Simulation summary

- PdTi2Sb3 (P-4m2): r²SCAN lowest ω_opt(Γ) (< 0 if imaginary) 60.73 1/cm
- WPt5Al4 (P4/mmm): SevenNet-l3i5 (machine-learned potential) lowest ω_opt(Γ) (< 0 if imaginary) 15.00 1/cm
- Zn8S7Se (P3m1): r²SCAN lowest ω_opt(Γ) (< 0 if imaginary) 31.86 1/cm, orientation-averaged phonon thermal conductivity at 300 K 18.28 W/m·K, lattice contribution to the thermal conductivity normal to the c axis at 300 K 20.14 W/m·K, κL along the c axis at 300 K 14.57 W/m·K, average κL at 300 K (isotopically pure) 19.31 W/m·K
- PdNi2InSb (P3m1): AM05 lowest ω_opt(Γ) (< 0 if imaginary) 91.16 1/cm